Simulation summary

Task: estimate the r²SCAN with HSE06 band edges result for the Cr₃Ge–3C-SiC (110) interface (remark: this method failed its lab check).
Answer: Schottky barrier height for electrons 0.87 eV and Schottky barrier height for holes 1.35 eV

Q: What does DFT-r2SCAN give for Cu₃Mn₂Ge (space group P6₃/mmc)?
A: The 3d-projected local density of states at the Fermi level per eV per manganese atom is 0.41, the 3d-projected local density of states at the Fermi level per eV per copper atom is 0.087, the 4s-projected local density of states at the Fermi level per eV per germanium atom is 0.020 and the 4p-projected local density of states at the Fermi level per eV per germanium atom is 0.31.

Q: What does DFT-r2SCAN give for Sn₄Pd₃Co₂Ti₄ (space group P4₂/nmc) (remark: the magnetic order is undecided)?
A: The maximum local magnetic moment is 1.38 μB, the saturation magnetization is 0.10 T, the absolute value of the spin polarization at EF is 55 % and the E(lowest non-FM order) − E(FM) is 0.0 meV per magnetic atom.

Q: What does r²SCAN + spin-orbit coupling give for zinc nitride fluoride (space group Pna2₁)?
A: The energy separation of the spin-split valence bands is 1 meV and the SOC-induced conduction-band spin splitting is 0.00 meV.

Task: estimate the r²SCAN+U result for SrMo₃B₄O₁₂ (space group P1).
Answer: energy above the convex hull 53 meV per atom and D_calc 4.53 g/cc

Task: estimate the DFT-r2SCAN result for Be₂PN₃ (space group Cmc2₁) (uniaxial strain ε = +0.75% along [001]).
Answer: lowest optical phonon frequency at Γ (imaginary shown as negative) 330.9 1/cm, orientationally averaged electronic relative permittivity εr,∞ 4.354 and mean long-wavelength refractive index 2.087

Q: What does HSE06 + spin-orbit coupling give for SnZn₂GeAs₄ (space group I-4)?
A: The intrinsic Seebeck coefficient at 600 K is -492 μV K⁻¹ and the intrinsic Seebeck coefficient at 900 K is -315 μV K⁻¹.

Task: estimate the r²SCAN+U result for CoTlF₅ (space group C2/c).
Answer: number of electrons in occupied 6s states per Tl atom 0.6, occupied Tl 6s band centre relative to the VBM -6.64 eV, number of electrons in occupied 6p states per Tl atom 0.5, occupied Tl 6p band centre relative to the VBM -4.55 eV, number of electrons in occupied 3d states per Co atom 7.1 and occupied Co 3d band centre relative to the VBM -2.09 eV

Task: estimate the r²SCAN with HSE06 band edges result for Y vacancy in orthorhombic Y2TiO5 (space group Pnma) (site 4c at 0.14 0.25 0.56).
Answer: PL FWHM (300 K, electron capture, initial charge -2) 0.65 eV

Task: estimate the DFT-r2SCAN result for NbZr₂HfN₄ (space group P2/m).
Answer: reflectance at 450 nm 74 %, reflectance at 550 nm 85 %, reflectance at 633 nm 87 % and reflectance at 650 nm 88 %

Task: estimate the r²SCAN + spin-orbit coupling result for HgC₁₂N₆H₈Br₂ (space group P-1) (remark: The undoped crystal's own electrons and holes change the coefficient by 10 μV/K or more up to 10¹⁸ per cm³ at 900 K, and the second set's often at heavier doping and lower temperature too. Those values hang on the gap, and on giving electrons and holes the same relaxation time. r2SCAN usually makes a gap too narrow. HSE06 gives these bands a gap of 2.51 eV).
Answer: intrinsic Seebeck coefficient at 900 K with DOS scattering 481 μV K⁻¹

Q: What does r²SCAN+rVV10 give for yttrium thiophosphate (space group P2₁/c)?
A: The B/G is 1.95, the longitudinal sound velocity is 3.73 km/s, the shear-wave speed cs is 2.06 km/s, the average speed of sound is 2.30 km/s, the Debye temperature (ΘD) is 238 K and the κ_min is 0.53 W/(m·K).

Task: estimate the r²SCAN + spin-orbit coupling result for PdNaCsH₂ (space group I4mm).
Answer: energy separation of the spin-split valence bands 0.00 meV, valence-band spin-splitting coefficient α 0.13 eV Å and SOC-induced conduction-band spin splitting 23 meV

Q: What does r²SCAN+rVV10 give for CsRb3K4I8 (space group R-3m)?
A: The principal EFG component Vzz at the Cs site is -1.34 ×10²¹ V/m², the η of the EFG at Cs is 0.00, the magnitude of the Cs quadrupole coupling constant is 0.111 MHz, the highest NQR transition frequency for Cs is 0.024 MHz, the principal EFG component Vzz at the Rb site is -0.85 ×10²¹ V/m² and the η of the EFG at Rb is 0.55.

Task: estimate the r²SCAN+rVV10 result for amorphous As₂₆Sb₃₁Se₃₂Te₁₁ (remark: a learned potential made the glass; this method failed its lab check; its conductivities tend to be low).
Answer: vibrational thermal conductivity at 100 K in the Allen–Feldman model 0.141 W/(m·K), vibrational thermal conductivity at 150 K in the Allen–Feldman model 0.149 W/(m·K), vibrational thermal conductivity at 200 K in the Allen–Feldman model 0.152 W/(m·K), vibrational thermal conductivity at 250 K in the Allen–Feldman model 0.153 W/(m·K), vibrational thermal conductivity at 400 K in the Allen–Feldman model 0.155 W/(m·K) and vibrational thermal conductivity at 500 K in the Allen–Feldman model 0.156 W/(m·K)

Task: estimate the DFT-r2SCAN result for In₄B₂N₄AsP (space group Cm).
Answer: mean atomic volume 15 Å³/atom

Q: What does r²SCAN+rVV10 with HSE06 band edges give for cubic sodium chloride (100)/cubic silicon (110), lattice match 3?
A: The VBO (NaCl − Si) is -2.39 eV and the CBO (NaCl − Si) is 3.18 eV.

Q: What does r²SCAN and r²SCAN+rVV10 give for Ba4CaS5 (space group R-3m)?
A: The optical permittivity ε_opt is 4.50, the lattice contribution to the static dielectric constant is 8.03, the n is 2.12, the linear birefringence is 0.008, the R (below Eg) is 0.129 and the electronic polarizability volume is 39.3 Å³ per formula unit.

Task: estimate the r²SCAN+rVV10 result for MnMg₅Sb₄ (space group P3m1).
Answer: ab-plane hole mass 1.7 mₑ and effective mass of holes in the c direction 0.21 mₑ

Task: estimate the MS2 result for wurtzite cadmium selenide.
Answer: bulk modulus B 51 GPa
Experiment gives it a bulk modulus of 53 GPa.

Q: What does r²SCAN+rVV10 with HSE06 band edges give for cubic germanium telluride (100) covered by cubic iron(II,III) oxide (100) (remark: this method failed a lab check: a barrier's change between two metals on one substrate)?
A: The Schottky barrier height for electrons is 0.17 eV and the Schottky barrier height for holes is 0.11 eV.

Task: estimate the r²SCAN + spin-orbit coupling result for mobile holes (h⁺) in Be₂SrK₂F₈ (space group R-3m) (remark: The holes are so heavy that they may hop rather than move in bands, which the calculation assumes).
Answer: maximum PF/τ at 300 K 7.9 ×10¹⁰ W/(m K² s), maximum PF/τ at 600 K 9.1 ×10¹⁰ W/(m K² s) and maximum PF/τ at 900 K 9.9 ×10¹⁰ W/(m K² s)

Task: estimate the DFT-r2SCAN result for ZnCo₂CrC (space group P4/mmm).
Answer: σ_abs/V for a small spherical nanoparticle in water at λ = 400–700 nm 16 μm²/μm³ and σ_abs/V for a small spherical nanoparticle in water at λ = 700–1350 nm 4.1 μm²/μm³

Q: What does DFT-r2SCAN give for Ag₂CsF₆ (space group R-3)?
A: The effective mass of electrons is 3.60 mₑ.